[vdW-DF3-opt2] Pb3Ca2O8 (C2/m, monoclinic): atomic volume = 15.4 Å3/atom
[r2SCAN] Al3YC3 (P63/mmc, hexagonal): Bader partial charge averaged over Y sites = 1.83 e, Bader partial charge averaged over Al sites = 2.34 e, Bader partial charge averaged over C sites = -2.95 e
[r2SCAN] OsCrKO6 (P312, trigonal): average electron effective mass = 8.70 m₀
[r²SCAN with HSE06 band edges] Zr3Sr2O8 (C2/m, monoclinic), Sr interstitial (Sr(i)) (remark: further charges may be stable): number of singly occupied orbitals in the +2 charge state = 0.00, number of singly occupied orbitals in the +1 charge state = 1
[PBEsol] Rb2I2Cl11F (Cm, monoclinic), far pair (remark: doubtful: the cells may differ in a second way, such as a distortion that only some of them made, so their differences needn't come from the stated change): pair association energy (negative favors association) = -0.019 eV
[r²SCAN+rVV10] Ni(H2PO2)2·6H2O (C2/c, monoclinic): Vzz at the Ni nucleus = -0.77 ×10²¹ V/m², nickel electric field gradient (EFG) asymmetry parameter = 0.54, absolute value of eQV_zz/h at the nickel nucleus = 3.02 MHz, highest-frequency Ni NQR line = 1.58 MHz, Vzz at the P nucleus = -2.02 ×10²¹ V/m², phosphorus electric field gradient (EFG) asymmetry parameter = 0.62
[r²SCAN+rVV10] Ni2AsS2 (P63/mmc, hexagonal): exfoliation energy = 33.0 meV/Å^2, energy cost per atom of exfoliating a layer = 70 meV atom⁻¹, Fermi-level DOS of the isolated layer = 0.37 per eV per atom, monolayer work function = 6.00 eV, out-of-plane distance between a layer's outermost nuclei = 4.60 Å
[r2SCAN] SnAg4Sr2Ge3 (P-4m2, tetragonal): Re εr at 633 nm wavelength = -6.6, imaginary part of the dielectric function at 633 nm = 6.5
[HSE12s] Al6CuTa (P4/mmm, tetragonal), neutral Al-site vacancy (V(Al)) (next to 8 Al and 4 Cu), 32-atom cell: electronic density of states near the Fermi level (within about 0.4 eV) = 0.407 states/eV per atom
[r²SCAN+rVV10] Al2GaTlCl8 (P-3m1, trigonal): ΔE(VB1–VB2) = 0.43 eV
[r²SCAN shifted to the HSE06 gap] alpha-europium(II) metaborate: theoretical energy difference ΔE (absorption onset minus band gap) = 1.07 eV, photon energy hν at the 10 per micron onset of direct absorption = 3.63 eV, α at 589 nm (direct transitions only) = 0.00 per μm, η_max of an ideal 0.5 μm thick solar cell (direct transitions only) = 3.4 %
[rVV10] 4Hb-tantalum disulfide, nanosheet, 3 layers: cleavage energy Ecl = 0.58 J/m^2
[r²SCAN+rVV10] CuC2N3 (copper(I) dicyanamide) (Cmcm, orthorhombic), (010) slab, N-terminated, with 2 C beneath: energy of filled surface states above the top of the valence band = 0.19 eV, average surface stress (fxx + fyy)/2 (positive in tension) = 0.0 N/m
[r2SCAN] Cs2As2H5 (Cc, monoclinic): atomic volume = 22.7 Å3/atom
[r²SCAN+rVV10] C10H9I3N2 (P-1, triclinic): number of 2p electrons per carbon atom in filled states = 2.6, centroid of the occupied C 2p PDOS (E_VBM = 0) = -5.66 eV, number of 1s electrons per hydrogen atom in filled states = 0.6, centroid of the occupied H 1s PDOS (E_VBM = 0) = -6.81 eV, number of 2p electrons per nitrogen atom in filled states = 3.3, centroid of the occupied N 2p PDOS (E_VBM = 0) = -5.77 eV
[r²SCAN+rVV10] SnScTe3 (P21/m, monoclinic): out-of-plane distance between a layer's outermost nuclei = 7.09 Å, center-to-center distance between adjacent layers in the bulk = 10.27 Å, minimum interatomic separation between neighbouring layers = 3.98 Å
[r2SCAN] MnIn2 (P4/mmm): atomic volume = 22.7 Å3/atom
[r2SCAN] In4Ag4Ba (P42/nmc, tetragonal): unscreened Drude plasma energy = 4.51 eV, lowest principal unscreened plasma frequency = 3.82 eV, lowest plasmon energy ħω_pl = 9.32 eV, localised surface plasmon Q factor (−ε1/ε2) for 633 nm light = 0.67, solar absorptance at zero transmittance = 29 %, daylight transmittance of a 10 nm film = 24 %
[r2SCAN] RhHgLiF6 (P-31c, trigonal): number of 5d electrons per mercury atom in filled states = 9.9, centroid of the occupied Hg 5d PDOS (E_VBM = 0) = -5.12 eV, number of 4d electrons per rhodium atom in filled states = 7.0, centroid of the occupied Rh 4d PDOS (E_VBM = 0) = -1.82 eV, number of 2p electrons per fluorine atom in filled states = 5.6, centroid of the occupied F 2p PDOS (E_VBM = 0) = -4.36 eV
[r²SCAN with HSE06 band edges] PdIn/InAlP2(110) (remark: this method failed a lab check: a barrier's change between two contacts on one III–V crystal; this method failed a lab check: a barrier's change between two nitrides or other such compounds on Si or Ge): n-type barrier height = 1.24 eV, p-type barrier height = 0.99 eV
[r2SCAN] PtPdMo (Pnma, orthorhombic): Vzz at the Mo nucleus = 2.32 ×10²¹ V/m², absolute value of eQV_zz/h at the molybdenum nucleus = 1.23 MHz, highest-frequency Mo NQR line = 0.368 MHz, Vzz at the Pd nucleus = -3.26 ×10²¹ V/m², palladium electric field gradient (EFG) asymmetry parameter = 0.21
[r²SCAN+rVV10] NpTb3Cs3S8 (R-3m, rhombohedral): energy offset ΔE to the next same-spin valence band = 0.18 eV
[r2SCAN] Bi4Rh3Ca2 (Fmmm, orthorhombic): net spin moment = 0.08 μB per atom
[r²SCAN+SOC] AgAlTe2 (silver aluminum telluride) (Pmn21, orthorhombic), +1.6% biaxial strain in the (100) plane: strain energy per atom = 3.519 meV atom⁻¹, ⟨σ∥⟩ (tension positive) = 1.107 GPa
[r2SCAN] InTi8Sb2 (C2/m, monoclinic): max. atomic-sphere spin moment ms = 1.03 μ_B
[r2SCAN] AgRhSr2 (P4/mmm, tetragonal): atomic volume = 26.2 Å3/atom
[r2SCAN] Mg6In12Sn (R-3m): R(450 nm) = 85 %, R(550 nm) = 84 %, R(633 nm) = 84 %, R(650 nm) = 84 %
[r2SCAN] Sr2GaSi (Amm2): shear modulus μ = 30.5 GPa, Young modulus = 72.8 GPa, Poisson ratio (ν) = 0.19, calculated density = 3.85 g/cc, B = 39.3 GPa, universal elastic anisotropy (AU) = 0.20
[r2SCAN] NbZr4C5 (I4/mmm, tetragonal) (remark: without LO-TO splitting): highest optical phonon frequency at Γ = 643 cm⁻¹
[r²SCAN+rVV10] LaPbKCl6 (P42nm, tetragonal): Bader partial charge averaged over K sites = 0.86 e, Bader partial charge averaged over Pb sites = 1.38 e, Bader partial charge averaged over La sites = 2.14 e, Bader partial charge averaged over Cl sites = -0.73 e
[r2SCAN] NiNb4P (P4/mcc, tetragonal): maximum phonon energy = 47 meV
[r2SCAN] Co8Ge (I4/mmm, tetragonal): partial DOS of Co 3d states at EF per eV and Co atom = 0.60, partial DOS of Ge 4s states at EF per eV and Ge atom = 0.046, partial DOS of Ge 4p states at EF per eV and Ge atom = 0.25